Computed values

- Hf3RhPd2Ga3 (space group P-6): DFT (r2SCAN) states at the Fermi level 0.22 per eV per atom
- Mg13Rh (space group C2/m): DFT (r2SCAN) width of hyperbolic range 0.00 eV, mean interband ε2 from 800 to 2500 nm 68
- wurtzite magnesium telluride, (0001) in-plane biaxial strain of +1.5%: HSE12s (remark: without LO-TO splitting) top optical phonon 259 cm⁻¹
- BaAl2O4 (barium aluminum oxide) (space group Pnma): DFT (r2SCAN) mean Bader charge (Ba) 1.53 e, mean Bader charge (Al) 2.57 e, mean Bader charge (O) -1.67 e
- Zr3SnCN (space group P-3m1): DFT (r2SCAN) elastic constant (C11) 308 GPa, elastic constant (C12) 89.8 GPa, elastic constant (C13) 107 GPa, elastic constant (C33) 294 GPa, elastic constant (C44) 108 GPa, elastic constant (C14) -1.4 GPa
- CaLa2PtAl3Ge2 (space group Amm2): DFT (r2SCAN) absorption of a small sphere in water (400 to 700 nm) 12 μm²/μm³, absorption of a small sphere in water (700 to 1350 nm) 3.2 μm²/μm³
- NaSrBO3 (space group P21/c): DFT (r2SCAN) energy above hull 0.0 meV/atom, cohesive energy 5.69 eV/atom, density 3.86 g/cm³ [observed: density 3.824 g/cm³ (X-ray density, powder X-ray diffraction)]
- ScIn4N5 (space group I-4m2): vdW-DF calculated band gap 0.2 eV
- α-Bi2O2(SeO3) (space group Aem2), F_O, Wyckoff site 4a, (x, y, z) = (0, 0, 0.25), atomic chemical potentials minimizing the defect formation energy: r2SCAN+rVV10 with HSE06 band edges (remark: further charges may be stable) formation energy with Fermi level in mid gap 0.17 eV
- ordered Na0.5Li0.5TaS2 (space group P-3m1): DFT-PBEsol mean electron mass 0.50 electron masses
- In2Hf2O7 (space group C2/m): mBJ calculated band gap 4.8 eV
- Cu6Fe2SnS8 (space group P-4m2), +3% biaxial strain in the (001) plane, other dimensions held: DFT (r2SCAN) (remark: not the ground state) net moment 0.4 μB per atom
- ScS (100)/NaF (100) stack: r2SCAN+rVV10 (remark: this method failed a lab check: work of separation) work of separation 0.27 J/m²
- Tl3SbBr6 (space group P21/c): r2SCAN+rVV10 nearest neighbours (Sb–Br) 2.80 Å, nearest neighbours (Tl–Br) 3.20 Å
- Ag (001) on a N-terminated Ti3AlN (111) (antiperovskite type) substrate: r2SCAN+rVV10 work of separation 1.97 J/m², work of adhesion (at most twice the metal's surface energy) 1.97 J/m², contact angle 59 degrees, spacing 1.68 Å
- Ti6CN (space group C2/m): DFT (r2SCAN) reflectance (450 nm) 48 %, reflectance (550 nm) 49 %, reflectance (633 nm) 51 %, reflectance (650 nm) 52 %